DFT results

Task: estimate the r2SCAN meta-GGA result for Ni2PtP (Cmcm).
Answer: Im ε_inter at ħω = 0.5 eV 44, Im ε_inter at ħω = 0.75 eV 42, Im ε_inter at ħω = 1 eV 34, Im ε_inter at ħω = 1.25 eV 26, Im ε_inter at ħω = 1.5 eV 25 and Im ε_inter at ħω = 2 eV 19

Task: estimate the r2SCAN meta-GGA result for Sc4PdZn3 (P4/mmm).
Answer: Im ε_inter at ħω = 0.5 eV 25, Im ε_inter at ħω = 0.75 eV 19, Im ε_inter at ħω = 1 eV 19, Im ε_inter at ħω = 1.25 eV 18, Im ε_inter at ħω = 1.5 eV 15 and Im ε_inter at ħω = 2 eV 13

Task: estimate the r2SCAN meta-GGA result for Mg2Pd9Sb (P4/mmm).
Answer: Im ε_inter at ħω = 0.5 eV 76, Im ε_inter at ħω = 0.75 eV 55, Im ε_inter at ħω = 1 eV 43, Im ε_inter at ħω = 1.25 eV 35, Im ε_inter at ħω = 1.5 eV 33 and Im ε_inter at ħω = 2 eV 23

Q: What does r2SCAN meta-GGA give for Sr2CuAg3Sn4 (P-4m2)?
A: The Im ε_inter at ħω = 0.5 eV is 47, the Im ε_inter at ħω = 0.75 eV is 28, the Im ε_inter at ħω = 1 eV is 29, the Im ε_inter at ħω = 1.25 eV is 17, the Im ε_inter at ħω = 1.5 eV is 9.9 and the Im ε_inter at ħω = 2 eV is 6.8.